Simulation summary

SrCaYRuO6 [Pc]; r2SCAN; formation enthalpy: -2.72 eV atom⁻¹
Ga6Au6NiCo2 [R3, #146]; HSE06 (remark: doubtful: it includes the strain energy of another functional's geometry); formation enthalpy: 0.02 eV atom⁻¹